Calculated properties

BaGeTeO₆ in P312, no. 149, H interstitial (Hᵢ), in the growth environment that most promotes this defect
functional: r2SCAN with HSE06 band edges
E_f(q = +1, EF = E_VBM): -2.07 eV
E_f(q = 0, EF = E_VBM): 2.09 eV
E_f(q = -1, EF = E_VBM): 6.04 eV

AuGaS₂ in Cc, no. 9, Au vacancy (V_Au), in the growth environment that most promotes this defect
functional: r2SCAN with HSE06 band edges
E_f(q = 0, EF = E_VBM): 0.80 eV
E_f(q = -1, EF = E_VBM): 0.87 eV

ordered Cd₀.₅Zn₀.₅SiP₂ in I4̄, no. 82, P-site O (O_P), in the growth environment that most promotes this defect
functional: r2SCAN with HSE06 band edges
E_f(q = +1, EF = E_VBM): 0.97 eV
E_f(q = 0, EF = E_VBM): 2.83 eV
E_f(q = -1, EF = E_VBM): 4.08 eV

LaAs₂P₃ in P2₁/m, no. 11, P-site C (C_P), defect at 4f (0.38, 0.59, 0.02), synthesis conditions under which it forms most readily
functional: r2SCAN with HSE06 band edges
E_f(q = 0, EF = E_VBM): 1.87 eV
E_f(q = -1, EF = E_VBM): 1.89 eV

Cd(HF)(AsF6)2 in P21/c, In on Cd's site, in the growth that favours it most
functional: r2SCAN with HSE06 band edges
E_f(q = +1, EF = E_VBM): -3.85 eV
E_f(q = 0, EF = E_VBM): 1.67 eV
E_f(q = -1, EF = E_VBM): 7.21 eV

MgPSeS₂ in C2/m, no. 12, S vacancy (V_S), in the growth environment that most promotes this defect
functional: r2SCAN+rVV10 with HSE06 band edges
E_f(q = +2, EF = E_VBM): 0.68 eV
E_f(q = +1, EF = E_VBM): 0.61 eV
E_f(q = 0, EF = E_VBM): 0.98 eV
E_f(q = -1, EF = E_VBM): 4.01 eV
E_f(q = -2, EF = E_VBM): 7.27 eV

BaSr2O3 in Immm, Sr on Ba's site, in the growth that favours it most
functional: r2SCAN with HSE06 band edges
remark: Its formation energy is below zero at every Fermi level, so either the crystal takes up this defect in bulk, or a competing phase that would limit it isn't listed
E_f(q = 0, EF = E_VBM): -0.24 eV

MgHg3S4 in P-43m, S vacancy, in the growth that favours it most
functional: r2SCAN+rVV10 with HSE06 band edges
E_f(q = +2, EF = E_VBM): -0.46 eV
E_f(q = 0, EF = E_VBM): 1.39 eV
E_f(q = -1, EF = E_VBM): 3.17 eV
E_f(q = -2, EF = E_VBM): 4.70 eV

CaAg₂SiS₄ in I222, no. 23, S vacancy (V_S), in the growth environment that most promotes this defect
functional: r2SCAN with HSE06 band edges
remark: further charges may be stable; The perfect crystal gains by a distortion that a defect or a carrier set off in another calculation, so it is probably unstable at 0 K, and these numbers are for the undistorted form
E_f(q = +1, EF = E_VBM): 2.42 eV
E_f(q = 0, EF = E_VBM): 1.46 eV

ScAl₃C₃ in P6₃/mmc, no. 194, H interstitial (Hᵢ), in the growth environment that most promotes this defect
functional: r2SCAN with HSE06 band edges
E_f(q = +1, EF = E_VBM): 0.52 eV
E_f(q = 0, EF = E_VBM): 1.26 eV

Mg3CdTe4 in P-43m, Li on Cd's site, in the growth that favours it most
functional: r2SCAN+rVV10 with HSE06 band edges
remark: further charges may be stable
E_f(q = +1, EF = E_VBM): 1.27 eV
E_f(q = 0, EF = E_VBM): 1.02 eV
E_f(q = -1, EF = E_VBM): 1.61 eV

alpha-gallium(III) fluoride, F vacancy (V_F), in the growth environment that most promotes this defect
functional: r2SCAN with HSE06 band edges
E_f(q = +1, EF = E_VBM): -4.34 eV
E_f(q = 0, EF = E_VBM): 2.03 eV
E_f(q = -1, EF = E_VBM): 7.76 eV